1. BaYCuTe3 (P21/m): r2SCAN+rVV10 hole effective mass along b 0.31 m_e, hole effective mass mh* at 14° to the [101] axis 1.8 m_e, hole effective mass mh* at 12° to the [10−1] axis 9.5 m_e
2. CaPbMnBr6 (P-31c): r2SCAN+U+rVV10 unsigned quadrupole coupling constant (QCC) of Br 119 MHz, Br NQR frequency ν_NQR (highest line) 67.4 MHz
3. Ge2TeS (P21/m), p-type carriers: HSE06+SOC maximum power factor divided by relaxation time at 300 K 45 ×10¹⁰ W/(m K² s), maximum power factor divided by relaxation time at 600 K 100 ×10¹⁰ W/(m K² s), maximum power factor divided by relaxation time at 900 K 140 ×10¹⁰ W/(m K² s)
4. MnWO4 (I-4m2): r2SCAN+U plasma frequency 0.48 eV, rms electron group velocity at EF 1.81 ×10⁵ m/s, ρ0λ product 461 ×10⁻¹⁶ Ω m², min. plasma freq. 0.22 eV, ħω_p (max) 0.56 eV, product of bulk resistivity and mean free path (ρ0λ) along the optimal axis 356 ×10⁻¹⁶ Ω m²